NbTa3P4 (space group Pm)
functional: PBE
volume of the conventional unit cell: 130.4 Å³
number of formula units Z: 1

W6IrAl (space group Pm-3)
functional: HSE06
cell volume: 122.8 Å³
number of atoms in the cell: 8